When Zn6CuV (No. 38) is calculated with r2SCAN, the DOS at EF is 0.27 per eV per atom. We ran r2SCAN on neutral V_{Ca} in CaF2 (No. 62) (Ca-rich regime) and found that its ΔEf is 14.6 eV. When KHSiO3 (Cmce) is calculated with r2SCAN, the formation enthalpy is -2.3 eV atom⁻¹. When Ag2CoSn (P63/mmc) is calculated with MACE-MPA-0 (machine-learned potential), the C44 is 24.77 GPa, the Voigt-Reuss-Hill Poisson ratio ν_VRH is 0.358, the polycrystalline longitudinal sound velocity is 3.658 km s⁻¹, the transverse sound velocity vt of the polycrystalline aggregate is 1.722 km s⁻¹ and the Debye temperature from elastic constants is 221.4 K. We ran r2SCAN+U+rVV10 on TlMo2O2Cl7 (Pmmn) and found that its vibrational Helmholtz energy A_vib at 50 K is 39 meV/atom, its vibrational Helmholtz energy A_vib at 100 K is 33 meV/atom, its vibrational Helmholtz energy A_vib at 200 K is 11 meV/atom, its vibrational Helmholtz energy A_vib at 298 K is -21 meV/atom, its vibrational Helmholtz energy A_vib at 600 K is -160 meV/atom and its vibrational Helmholtz energy A_vib at 1000 K is -402 meV/atom. When InTi2Hf (No. 123) is calculated with r2SCAN, the bulk modulus B0 is 102 GPa. We ran r2SCAN on MgLa2CSb (No. 123) and found that its absorptive part of the interband relative permittivity at 3 eV is 10 and its absorptive part of the interband relative permittivity at 5 eV is 9.0. We ran r2SCAN on Ni9ZrSb2 (No. 123) and found that its resistivity–mean free path product along the worst axis is 77.5 ×10⁻¹⁶ Ω m². When Cs2GeF6 (No. 225) is calculated with r2SCAN, the frequency of the lowest Γ-point optical mode (negative values denote imaginary frequencies) is 63.98 cm-1, the average ε∞ is 2.015, the zero-frequency electronic refractive index (directional average) is 1.419 and the refractive index difference ne − no is 0.000. We ran r2SCAN (on a learned potential's structures, which DFT didn't relax again where its forces were small, with any size correction from that potential's own relaxations) on ZrMgO3 (No. 161) and found that its hydrogen interstitial migration energy for three-dimensional diffusion is 0.7 eV. We ran r2SCAN+rVV10 on HgK2BrCl3 (No. 166) and found that its per-atom electron population of the occupied Cl(3p) states is 5.7 and its DOS-weighted average of E − E_VBM over occupied Cl 3p states is -1.05 eV. We ran r2SCAN+rVV10 shifted to the HSE06 gap on BiSr2SbS5 (No. 36) and found that its long-wavelength limit of the optical refractive index n∞ is 3.05, its optical permittivity ε_opt is 9.30, its index of refraction n for 589 nm light is 3.83, its long-wavelength Δn is 0.180, its Δn(589 nm) is 0.327 and its direct absorption onset at α = 1 μm⁻¹ is 1.52 eV.